Calculated properties

compound; space group; theory; remark; result; experiment
zirconium titanium lanthanum oxide glass (Zr0.5Ti0.42La0.08O1.96); -; r2SCAN+rVV10; a learned potential made the glass; mass density 5.00 g/cm^3; -
Al2V3O6; C2/m; r2SCAN+U; -; "ρ 4.75 g/cm^3; formation energy with respect to competing phases 119 meV atom⁻¹"; -
Lu5In3; P63/mcm; r²SCAN; -; "ρ 9.36 g/cm^3; formation energy with respect to competing phases 6 meV atom⁻¹; cohesive energy 4.04 eV atom⁻¹; total density of states (TDOS) at EF 1.02 per eV per atom"; -
cubic LuRh2Tl; Fm-3m, cubic; r²SCAN; -; "ρ 13.71 g/cm^3; formation energy with respect to competing phases 20 meV atom⁻¹; cohesive energy 4.95 eV atom⁻¹; total density of states (TDOS) at EF 0.24 per eV per atom"; -
tetragonal Hf4N4Y; I4/m, tetragonal; r²SCAN; -; "ρ 11.75 g/cm^3; formation energy with respect to competing phases 81 meV atom⁻¹; cohesive energy 7.11 eV atom⁻¹; total density of states (TDOS) at EF 0.28 per eV per atom"; -
hexagonal BaCaHN; P63mc, hexagonal; r²SCAN; -; "ρ 4.129 g/cm^3; average nearest-neighbour interatomic distance 2.422 Å; lattice constant a 4.302 Å; length of lattice vector c 9.657 Å; mean bond length between the N site and its 3 nearest neighbours 2.488 Å"; -
Ga2Al2B3As7; R3m; r²SCAN; -; "ρ 4.721 g/cm^3; average nearest-neighbour interatomic distance 2.231 Å; lattice constant a 3.745 Å; length of lattice vector c 65.17 Å; mean distance between the As site and its first-shell neighbors 2.302 Å"; -
trigonal CdS; P3121, trigonal; r²SCAN; -; "ρ 5.490 g/cm^3; average nearest-neighbour interatomic distance 2.534 Å; lattice constant a 3.981 Å; length of lattice vector c 9.551 Å; mean bond length between the S site and its 4 nearest neighbours 2.604 Å"; CdS (P63mc): density 4.82 g/cm³ (300 K)
monoclinic LaS6Sn3; P21/m, monoclinic; r2SCAN+rVV10; -; ρ 4.78 g/cm^3; -
Ho5Si2B8; P4/mbm; r²SCAN; -; "ρ 7.73 g/cm^3; formation energy with respect to competing phases -24 meV atom⁻¹; total density of states (TDOS) at EF 0.27 per eV per atom"; -
rhombohedral CsH2K; R3m, rhombohedral; r²SCAN; -; "ρ 2.687 g/cm^3; average nearest-neighbour interatomic distance 2.939 Å; lattice constant a 4.138 Å; length of lattice vector c 21.75 Å; mean bond length between the K site and its 6 nearest neighbours 2.891 Å"; -
trigonal S4TiW; P312, trigonal; r2SCAN+rVV10; -; "ρ 5.17 g/cm^3; formation energy with respect to competing phases 37 meV atom⁻¹; cohesive energy 5.45 eV atom⁻¹; total density of states (TDOS) at EF 0.04 per eV per atom"; -
Pr2Ti2O7; P21; r²SCAN; -; "ρ 5.87 g/cm^3; formation energy with respect to competing phases -33 meV atom⁻¹"; -
Ag2CuSbTe4; I-4; r²SCAN; -; "ρ 6.04 g/cm^3; formation energy with respect to competing phases 31 meV atom⁻¹; cohesive energy 2.73 eV atom⁻¹"; -
tetragonal Ba4O5Sr; I4/m, tetragonal; r²SCAN; -; "ρ 5.82 g/cm^3; formation energy with respect to competing phases 15 meV atom⁻¹; cohesive energy 5.20 eV atom⁻¹"; -
Se-As glass (48 at.% As, balance Se); -; r2SCAN+rVV10; a learned potential made the glass; "mass density 4.467 g/cm^3; elastic modulus 15.885 GPa; mean coordination number 2.487; mean nearest-neighbour bond distance 2.438 Å; formation energy relative to the pure elements -0.016 eV atom⁻¹"; -